Computed values

r2SCAN gives Cu3TaTe4 [P-43m] a volume of the conventional unit cell of 211.9 Å³ and a number of atoms in the cell of 8.

PBEsol gives Ba3SiSn3Sr [No. 8] a cell volume V of 561.9 Å³ and a number of formula units Z of 2.

r2SCAN gives HgMg2Ra3 [No. 164] a volume of the unit cell of 259.7 Å³, a number of atoms in the cell of 6 and a volume per atom of 43.28 Å³.

r2SCAN gives CaCdH4O8Si2 [No. 1] a unit cell volume (16 atoms) of 154.6 Å³.

r2SCAN gives AlN [Pnnm] a volume of the conventional unit cell (24 atoms) of 252.5 Å³ and a volume per atom of 10.52 Å³.

LDA predicts that GaAlN2 [Pmn21] has a unit cell volume of 87.10 Å³, a number of formula units Z of 2 and a volume per atom of 10.89 Å³.

r2SCAN predicts that AgAl2Ni [No. 160] has a unit cell volume (hexagonal axes) of 175.1 Å³ and a number of atoms in the cell of 12.

PET-OMAD-S (machine-learned potential) gives TiTaW2 [Pmmm] a unit-cell volume of 64.22 Å³ and a number of formula units Z of 1.